We ran DFT-r2SCAN on Fe4Ir15Mo (P4/mmm, tetragonal) and found that its energy above hull is 16 meV/atom, its cohesive energy is 6.70 eV/atom, its states at Fermi level is 0.79 per eV per atom, its unenhanced Sommerfeld coefficient is 37.0 mJ/(mol K²), its density is 19.09 g/cm³ and its formation energy with spin-orbit coupling is -0.148 eV/atom. When AsEu2Na3Sb2Sr (Amm2, orthorhombic) is calculated with r2SCAN+rVV10, the energy above hull is 26 meV/atom, the cohesive energy is 3.10 eV/atom, the states at Fermi level is 0.015 per eV per atom, the unenhanced Sommerfeld coefficient is 0.36 mJ/(mol K²), the density is 4.94 g/cm³ and the formation energy with spin-orbit coupling is -1.007 eV/atom. When Ga3HoRu (Pm-3m, cubic) is calculated with DFT-r2SCAN, the energy above hull is 0.0 meV/atom, the states at Fermi level is 0.32 per eV per atom, the unenhanced Sommerfeld coefficient is 3.80 mJ/(mol K²) and the density is 9.21 g/cm³. We ran DFT-r2SCAN on C2Hf4S (R-3m, rhombohedral) and found that its energy above hull is 39 meV/atom, its cohesive energy is 7.38 eV/atom, its states at Fermi level is 0.26 per eV per atom, its unenhanced Sommerfeld coefficient is 4.34 mJ/(mol K²), its density is 11.73 g/cm³ and its formation energy with spin-orbit coupling is -1.142 eV/atom.